| crystal | space group | theory | Tc quadrupolar coupling constant CQ (absolute value) [MHz] | highest nuclear quadrupole resonance frequency of technetium [MHz] | principal component of the electric field gradient at the fluorine site [×10²¹ V/m²] | asymmetry parameter η of the F EFG tensor |
|---|---|---|---|---|---|---|
| ZnTcF6 | R-3 | r²SCAN | 2.19 | 0.365 | 13.3 | 0.23 |